hexagonal Nb3MoCo3Al intermetallic (space group P-6m2); PET-OMat-S (machine-learned potential); unit-cell volume 118.9 Å³; number of formula units Z 1
tetragonal Na3LiTe2 (sodium lithium telluride) (space group P-4m2); BEEF-vdW; unit-cell volume 184.2 Å³; number of formula units Z 1; volume per atom 30.71 Å³
HfMo2 (space group Fd-3m); BEEF-vdW; unit-cell volume 434.9 Å³; number of formula units Z 8
tetragonal Ba2OTe (space group P4/nmm); r2SCAN+rVV10; unit-cell volume 253.6 Å³; number of atoms in the cell 8
Ag2In2S3Te (space group C2); SG4; unit-cell volume 412.6 Å³; number of formula units Z 2
TiAgGa2 (space group P-6m2); DFT-LDA; unit-cell volume 62.04 Å³; number of formula units Z 1; volume per atom 15.51 Å³
orthorhombic Cs3SbS4 (space group Pnma); r2SCAN+rVV10; unit-cell volume 1145 Å³; number of formula units Z 4; volume per atom 35.79 Å³
hexagonal LaB2 (lanthanum boride) (space group P6/mmm); DFT (PBEsol); unit-cell volume 39.97 Å³; number of atoms in the cell 3
MnAu4 (space group C2/m); r2SCAN meta-GGA (remark: not the ground state); unit-cell volume (Z = 2) 171.1 Å³
trigonal Al4PAs3 (space group P3m1); DFT (PBEsol); unit-cell volume 177.7 Å³; number of formula units Z 1
tetragonal LuGeS (space group P4/nmm); HISS; unit-cell volume (Z = 2) 118.4 Å³
rhombohedral Tl6WO12 (thallium tungsten oxide) (space group R-3); r2SCAN meta-GGA; unit-cell volume (hexagonal axes, Z = 3) 780.5 Å³
Ca2RuPtO6 (space group C2/m); DFT (PBEsol); unit-cell volume (Z = 2) 223.2 Å³; volume per atom 11.16 Å³
rhombohedral In (space group R-3m); r2SCAN meta-GGA; unit-cell volume (hexagonal axes, 3 atoms) 78.93 Å³
KTcBr6 (space group R-3); PET-OMat-S (machine-learned potential); unit-cell volume (hexagonal axes) 844.2 Å³; number of atoms in the cell 24
cubic WIr3 intermetallic (space group Pm-3m); DFT (PBE); unit-cell volume (4 atoms) 58.90 Å³
KInO2 (space group P63/mmc); SevenNet-0 (machine-learned potential); unit-cell volume (8 atoms) 121.0 Å³
tetragonal RuCoPd2Si8 (ruthenium cobalt palladium silicide) (space group P4mm); MACE-MPA-0 (machine-learned potential); unit-cell volume 181.7 Å³; number of formula units Z 1
orthorhombic Cu2O3 (copper oxide) (space group Fdd2); PBEsol0; unit-cell volume 382.2 Å³; number of formula units Z 8
rhombohedral AlB (aluminum boride) (space group R3m); MS-PBEl; unit-cell volume (hexagonal axes) 136.1 Å³; number of atoms in the cell 12; volume per atom 11.35 Å³
orthorhombic BiCa4SbO (space group Cmcm); DFT-LDA; unit-cell volume (Z = 4) 684.8 Å³
orthorhombic Ba3Ni intermetallic (space group Cmmm); MACE-MPA-0 (machine-learned potential); unit-cell volume 400.7 Å³; number of atoms in the cell 8
orthorhombic CaAgTlIn intermetallic (space group Pmma); r2SCAN meta-GGA; unit-cell volume (Z = 4) 398.2 Å³
tetragonal Fr2SnCl4 (francium tin chloride) (space group I4/mmm); r2SCAN+SOC; unit-cell volume 549.2 Å³; number of atoms in the cell 14
Hf4MoGe3 (space group I4/mcm); PET-MAD-S 1.6 (machine-learned potential); unit-cell volume (Z = 4) 570.2 Å³; volume per atom 17.82 Å³
Pd2Fe3Ni2 (space group R3m); SevenNet-0 (machine-learned potential); unit-cell volume (hexagonal axes, 21 atoms) 266.6 Å³; volume per atom 12.70 Å³
monoclinic La3MgCo intermetallic (space group C2/m); r2SCAN meta-GGA; unit-cell volume 609.0 Å³; number of formula units Z 4; volume per atom 30.45 Å³
cubic TaRuPt4 intermetallic (space group F-43m); HISS; unit-cell volume 382.7 Å³; number of formula units Z 4
B1 ScN; WC; unit-cell volume 89.15 Å³; number of atoms in the cell 8
tetragonal Ta2AuZn intermetallic (space group P4/mmm); rVV10; unit-cell volume 68.95 Å³; number of formula units Z 1
wurtzite BN; r2SCAN+D3(BJ)-ATM; unit-cell volume (4 atoms) 23.48 Å³
scheelite ThGeO4; DFT (PBEsol); unit-cell volume (24 atoms) 302.7 Å³